Simulation summary

[HSE06+SOC] CdSO4 (Cmcm), holes: (S²σ/τ)_max at T = 300 K = 12 ×10¹⁰ W/(m K² s), (S²σ/τ)_max at T = 600 K = 30 ×10¹⁰ W/(m K² s), (S²σ/τ)_max at T = 900 K = 40 ×10¹⁰ W/(m K² s)
[DFT (r2SCAN)] magnesium manganese nitride (Mg3MnN3) (P6_3/mmc): ΔE_hull = 119 meV atom⁻¹, E_coh = 3.99 eV/atom, density = 3.22 g/cm³
[DFT (r2SCAN)] Sc2Au4Zn5 intermetallic (Fmmm): Sc-3d N(E_F) per eV per Sc atom = 0.75, Au-5d N(E_F) per eV per Au atom = 0.038, Zn-3d N(E_F) per eV per Zn atom = 0.004
[DFT (r2SCAN)] ZrMnRh2 intermetallic (P4/mmm): formation energy from the elements = -0.77 eV/atom
[r²SCAN and r²SCAN+rVV10] ordered In0.875Al0.125P (F-43m): largest electro-optic tensor element r_ij = 2.34 pm/V, largest product of the cubed refractive index and the Pockels coefficient = 65.2 pm/V, max. EO figure of merit n³r/ε_r (ε_r parallel to the field) = 5.43 pm/V, real part of the refractive index = 3.034
[r²SCAN+rVV10 shifted to the HSE06 gap] cesium yttrium protactinium sulfide (Cs2Y2PaS6) (C2/m): calculated absorption edge offset above E_g = 0.03 eV, photon energy hν at the 10 per micron onset of direct absorption = 4.70 eV, direct absorption coefficient at 589 nm = 4.0 per μm, theoretical maximum power conversion efficiency of a 0.5 μm thick solar cell from direct absorption = 18.8 %
[DFT (PBEsol)] magnesium tin oxide (MgSnO3) (Pnma), on the lattice of CdSnO3 (remark: without LO-TO splitting): highest optical phonon frequency at Γ = 595 1/cm
[DFT (r2SCAN)] YPtSn3 (I4mm): unscreened plasma frequency = 4.08 eV, RMS Fermi velocity = 8.37 ×10⁵ m/s, ρ_0λ product = 25.1 ×10⁻¹⁶ Ω m², lowest Drude plasma frequency = 2.33 eV, ħω_p (max) = 4.72 eV, best-axis ρλ = 18.9 ×10⁻¹⁶ Ω m²
[r²SCAN+U+rVV10] LiFe2I2Br6 (P-1): molecular-field ordering temperature = 311 K, Weiss temperature = 276 K, spin-wave bandwidth = 72 meV, spin-wave velocity v_sw (maximum) = 1.8 km s⁻¹
[hybrid DFT (HSE06)] Mg2Au6Zn intermetallic (P4_2/mnm): calculated bandgap = 0.00 eV
[r²SCAN+rVV10] rubidium silver bromide (RbAg4Br7) (Immm): Ag-4d N(E_F) per eV per Ag atom = 0.41, Br-4p N(E_F) per eV per Br atom = 0.48
[r²SCAN with HSE06 band edges] BeGeN2 (Pna2_1), vacancy on the Be sublattice (remark: further charges may be stable): ZPL energy for electron capture by the -1 charge state = 3.07 eV, relaxation energy E_rel (electron capture, initial charge -1) = 0.62 eV, average phonon energy for electron capture in charge state -1 = 79 meV, lower limit on the Huang–Rhys factor for electron capture by a center of charge -1 = 7.9, classical energy barrier to non-radiative electron capture by the defect in charge state -1 = 2.41 eV, PL peak position for radiative electron capture by the -1 charge state = 2.45 eV